Task: estimate the r²SCAN result for ScCuSi (P6$_3$/mmc, hexagonal).
Answer: unit-cell volume 95.27 Å³ and number of formula units Z 2

Task: estimate the GGA-PBEsol result for TaTiGe2Si2 (F222).
Answer: unit-cell volume (Z = 4) 356.2 Å³

Q: What does r²SCAN give for PdSn$_4$ (Ccce, orthorhombic)?
A: The unit-cell volume (20 atoms) is 482.8 Å³.

Q: What does GGA-PBE give for CoNi2Cu2 (I4/mmm)?
A: The unit-cell volume (Z = 2) is 113.3 Å³.

Q: What does GGA-PBEsol give for Pb$_2$LaNbO$_6$ (Pmm2, orthorhombic)?
A: The unit-cell volume (Z = 1) is 171.5 Å³.

Q: What does GGA-PBEsol give for Na$_2$O$_6$IBr (Cm, monoclinic)?
A: The unit-cell volume (20 atoms) is 420.1 Å³ and the volume per atom is 21.01 Å³.

Task: estimate the r²SCAN result for Nb5As4 (I4/m).
Answer: unit-cell volume 340.2 Å³, number of formula units Z 2 and volume per atom 18.90 Å³

Task: estimate the GGA-PBEsol result for Zr$_5$Pb$_3$Sb (P6$_3$/mcm, hexagonal).
Answer: unit-cell volume (18 atoms) 403.6 Å³

Task: estimate the MACE-MPA-0 (machine-learned potential) result for Sr2PbSnO6 (P4/mmm).
Answer: unit-cell volume (10 atoms) 148.5 Å³

Task: estimate the MACE-MPA-0+D3(BJ) (machine-learned potential) result for ordered WSe$_{1.25}$Te$_{0.75}$ (Cm, monoclinic).
Answer: unit-cell volume (24 atoms) 535.1 Å³

Q: What does GGA-PBEsol give for ScInN$_2$ (P-4m2, tetragonal)?
A: The unit-cell volume is 59.02 Å³ and the number of formula units Z is 1.

Q: What does GGA-PBEsol give for Nb$_2$Cu$_3$Al (P6$_3$/mmc, hexagonal)?
A: The unit-cell volume is 165.9 Å³, the number of atoms in the cell is 12 and the volume per atom is 13.82 Å³.

Task: estimate the GGA-PBEsol result for Cu4Ru2NiAl9 (P4mm).
Answer: unit-cell volume (Z = 1) 211.2 Å³ and volume per atom 13.20 Å³

Task: estimate the HSE result for Ruddlesden-Popper Sr2TiO4 (I4/mmm).
Answer: unit-cell volume (Z = 2) 189.0 Å³ and volume per atom 13.50 Å³

Task: estimate the GGA-PBEsol result for In$_3$Ga$_2$Sb$_3$Te$_3$ (Pmm2, orthorhombic).
Answer: unit-cell volume (Z = 1) 366.4 Å³ and volume per atom 33.31 Å³

Q: What does HSE give for CuGeAsS (R3m, rhombohedral)?
A: The unit-cell volume (hexagonal axes) is 244.0 Å³ and the number of formula units Z is 3.

Q: What does r²SCAN+SOC give for CuTe (R3m, rhombohedral)?
A: The unit-cell volume (hexagonal axes, 18 atoms) is 387.6 Å³.

Q: What does MACE-MPA-0 (machine-learned potential) give for Sc$_3$GeS$_2$ (P-3m1, trigonal)?
A: The unit-cell volume is 112.6 Å³ and the number of formula units Z is 1.

Q: What does AM05 give for KNaCd2Bi2 (P4mm)?
A: The unit-cell volume (6 atoms) is 189.8 Å³ and the volume per atom is 31.64 Å³.

Q: What does GGA-PBEsol give for Ga$_2$S$_2$Se (Imm2, orthorhombic)?
A: The unit-cell volume (Z = 2) is 221.3 Å³.

Task: estimate the GGA-PBE result for SrCaNb$_2$O$_6$ (P4/mmm, tetragonal).
Answer: unit-cell volume 131.9 Å³ and number of formula units Z 1

Task: estimate the r²SCAN result for Zr$_3$AlGe$_2$Si$_3$ (Cmcm, orthorhombic).
Answer: unit-cell volume (36 atoms) 627.5 Å³ and volume per atom 17.43 Å³

Q: What does GGA-PBEsol give for Ga$_3$N$_2$P (P3m1, trigonal)?
A: The unit-cell volume is 84.06 Å³, the number of formula units Z is 1 and the volume per atom is 14.01 Å³.

Q: What does GGA-PBE give for SnGeN$_2$ (R-3m, rhombohedral)?
A: The unit-cell volume (hexagonal axes) is 152.6 Å³, the number of formula units Z is 3 and the volume per atom is 12.72 Å³.